Ti4SnC3 [P6_3/mmc, hexagonal] by r2SCAN meta-GGA → permittivity at 633 nm (ε1) 5.1, permittivity at 633 nm (ε2) 25